Simulation summary

[r²SCAN] holmium copper oxide Ho2CuO4 (#139) (remark: 4f levels left out): calculated band gap = 0.34 eV
[r²SCAN] NaO8P2Ru (#148): calculated band gap = 0.90 eV